Simulation summary

PaMo5O16 in P2 was studied in r2SCAN+U shifted to the HSE06 gap, where its refractive index at 589 nm (along b) equals 2.51, its refractive index at 589 nm (at 40° from c) equals 2.93 and its refractive index at 589 nm (at 39° from a) equals 3.84.
Sc3Hf4TaN8 in R-3m was studied in r2SCAN meta-GGA, where its quadrupole coupling size (Ta) equals 97.5 MHz and its highest NQR line (Ta) equals 20.9 MHz.
RaN in C2/m was studied in r2SCAN+rVV10 shifted to the HSE06 gap, where its theoretical onset above band gap equals 0.29 eV, its onset of direct absorption at 10 per μm equals 1.47 eV, its direct absorption at 589 nm equals 26 per μm and its efficiency of an ideal solar cell 0.5 μm thick by direct absorption equals 22.4 %.
Within r2SCAN meta-GGA, ZnTl2Se4 in I-4 is found to have a lowest optical phonon at the zone centre (negative if imaginary) of 48.82 cm⁻¹, a mean lattice thermal conductivity at 300 K of 2.487 W/(m K), a lattice thermal conductivity across the c axis at 300 K of 2.508 W/(m K), a lattice thermal conductivity along the c axis at 300 K of 2.445 W/(m K) and a mean lattice thermal conductivity at 300 K with a single isotope of each element of 2.509 W/(m K).
Within r2SCAN+rVV10, La8As3PTe4 in R-3m is found to have an electrons per atom (filled shells, La 5d) of 2.0, an electrons per atom (filled shells, La 4f) of 0.2, a band centre from the Fermi level (filled shells, La 4f) of -2.26 eV, an electrons per atom (filled shells, As 4s) of 1.5, a band centre from the Fermi level (filled shells, As 4s) of -10.56 eV and an electrons per atom (filled shells, As 4p) of 3.8.
V3AsTe3 in P6_3/m (T = 300 K) was studied in r2SCAN meta-GGA, where its lattice thermal conductivity (a) equals 3.2 W/(m K), its lattice thermal conductivity (b) equals 3.2 W/(m K) and its lattice thermal conductivity (c) equals 5.7 W/(m K).
Within r2SCAN + SOC, Na3As in P63/mmc (remark: The undoped crystal's own electrons and holes change the coefficient by 10 μV/K or more up to 10¹⁸ per cm³ at 600 K and up to 10¹⁹ at 900 K, and the second set's often at heavier doping and lower temperature too. Those values, of which some even have their sign reversed, hang on the gap, and on giving electrons and holes the same relaxation time. r2SCAN usually makes a gap too narrow. HSE06 gives these bands a gap of 0.66 eV) is found to have a undoped Seebeck coefficient (600 K) of -441 μV/K and a undoped Seebeck coefficient (900 K) of -288 μV/K.
L21 Ni2MnIn was studied in r2SCAN + SOC, where its orbital moments (spins along a, Ni) equals 0.034 μB and its orbital moments (spins along a, Mn) equals 0.012 μB.
Sc4RhAu2Zn in R-3m was studied in r2SCAN meta-GGA, where its elastic constant (C11) equals 173 GPa, its elastic constant (C12) equals 89.6 GPa, its elastic constant (C13) equals 72.8 GPa, its elastic constant (C33) equals 194 GPa, its elastic constant (C44) equals 29.4 GPa and its elastic constant (C14) equals -8.4 GPa.
Within r2SCAN+rVV10, RbTlI2 in R-3m is found to have a volume of 45.4 Å³ per atom.
Zr2Fe2Ir2GaAl in P-4m2 was studied in r2SCAN meta-GGA, where its mean interband ε2 from 800 to 2500 nm equals 31.
The point defect Sr_K (10-fold site) in K3PdH5 in P4/mbm (1 in every 12 substituted) was studied in DFT (PBEsol), where its substitution energy equals -0.04 eV.
Within r2SCAN shifted to the HSE06 gap, Fr2NaGa3F12 in R-3m is found to have a refractive index at long wavelengths of 1.47, an electronic permittivity of 2.17, a refractive index at 589 nm of 1.48, a birefringence at long wavelengths of 0.008, a birefringence at 589 nm of 0.008 and a Abbe number of 94.
SrAu6Ga in R-3m was studied in r2SCAN meta-GGA, where its energy of formation equals -0.36 eV per atom.
Y3PdZn2 in P4/mmm (+2.4% strain applied along the [001] axis) was studied in PET-OMat-S (machine-learned potential), where its volume equals 22.7 Å³ per atom.
Within r2SCAN meta-GGA, Sr2RhO4 in I4/mmm is found to have a bulk modulus of 141 GPa.
Within r2SCAN meta-GGA, YHf2N3 in P-3m1 is found to have an elongation of the equilibrium shape of 1, a flatness of the equilibrium shape of 1.011, a share of the equilibrium shape on its main form of face of 94 %, a mean surface energy of the equilibrium shape of 1.56 J/m², a formation energy of a 5 nm particle of -1.766 eV per atom and a sphericity of the equilibrium shape of 0.82.
the (110) SmHf2N3 surface in I4/mmm was studied in the study of adsorption in HSE06 (starting from r2SCAN's structures), where its adsorption energy of H by HSE06 equals -0.60 eV, its adsorption energy of N by HSE06 equals -0.23 eV and its adsorption energy of H less that of N by HSE06 equals -0.37 eV.
The point defect Mo_i in Pr2MoB2O9 in P-1 was studied in r2SCAN with HSE06 band edges (remark: further charges may be stable; 4f levels left out), where its transition level above valence band (+2/+1) equals 2.68 eV, its transition level below conduction band (+2/+1) equals 2.05 eV, its transition level above valence band (+1/0) equals 3.00 eV, its transition level below conduction band (+1/0) equals 1.74 eV, its transition level above valence band (0/-1) equals 4.06 eV and its transition level below conduction band (0/-1) equals 0.68 eV.
Tl3BiF6 in C2/m was studied in r2SCAN meta-GGA, where its energy of formation equals -2.14 eV per atom.
NaYCl2Br2 in R3m was studied in HSE06@PBE, where its theoretical band gap equals 5.26 eV.
Within r2SCAN meta-GGA, an isolated Nb solute atom in CaV3Sb4 in Fmmm (remark: it replaces V; with a chemical potential of -0.47 eV for the replaced atom) is found to have a heat of solution from its element of -0.53 eV.
Fe4OF7 in Cc was studied in r2SCAN+U, where its nearest neighbours (Fe–O) equals 1.80 Å and its nearest neighbours (Fe–F) equals 1.97 Å.
Within r2SCAN + SOC, electron carriers in K2NaBP2 in C2/m is found to have a Seebeck coefficient at 300 K (doping 1e+18 per cm³) of -616 μV/K, a Seebeck coefficient at 300 K (doping 1e+19 per cm³) of -418 μV/K, a Seebeck coefficient at 300 K (doping 1e+20 per cm³) of -224 μV/K and a Seebeck coefficient at 300 K (doping 1e+21 per cm³) of -68 μV/K.
Within r2SCAN meta-GGA, Ag3(PF6)Cl2 in C2/m is found to have a volume of 16.5 Å³ per atom.
NiPt2Cu in R-3m was studied in r2SCAN meta-GGA, where its states at Fermi level with spin-orbit coupling equals 0.69 per eV per atom and its cohesive energy with spin-orbit coupling equals 4.81 eV/atom.
Sc2Fe2Ga in Immm was studied in r2SCAN + SOC, where its orbital moments (spins along c, Sc) equals -0.004 μB and its orbital moments (spins along a, Sc) equals -0.002 μB.
CaScAsO in Pmma was studied in r2SCAN meta-GGA, where its electrons per atom (filled shells, Sc 3d) equals 1.5, its band centre from the valence band top (filled shells, Sc 3d) equals -3.40 eV, its electrons per atom (filled shells, As 4s) equals 1.7, its band centre from the valence band top (filled shells, As 4s) equals -10.29 eV, its electrons per atom (filled shells, As 4p) equals 4.5 and its band centre from the valence band top (filled shells, As 4p) equals -2.10 eV.
La3YRh8 in R3m was studied in r2SCAN meta-GGA, where its interband ε2 (3 eV) equals 18 and its interband ε2 (5 eV) equals 9.4.
Within r2SCAN + SOC, valence-band holes in PbTe in P6_3/mmc (remark: The undoped crystal's own electrons and holes change the coefficient by 10 μV/K or more up to 10²⁰ per cm³ at 300 K, up to 10²¹ at 600 K and up to 10²¹ at 900 K, and the second set's often at heavier doping and lower temperature too. Those values hang on the overlap, and on giving electrons and holes the same relaxation time. r2SCAN can close a real gap. HSE06 gives these bands no gap) is found to have a Seebeck coefficient at 300 K (doping 1e+20 per cm³) of 73 μV/K and a Seebeck coefficient at 300 K (doping 1e+21 per cm³) of 67 μV/K.
Within rVV10, Ca2LaP2 in R-3m is found to have a lowest optical phonon at the zone centre (negative if imaginary) of 94.91 cm⁻¹.
Within HSE06+D3, a 2D slab of YSiTe3 in P-31m (3-layer) is found to have a theoretical band gap of 1.56 eV.